TiTeF8 [I-42m] was studied in r²SCAN+rVV10, where its total magnetic moment per formula unit equals 0.00 μB.
AgMg2AlS4 [I-42m] was studied in DFT (r2SCAN), where its net magnetic moment equals 0.00 μB per formula unit.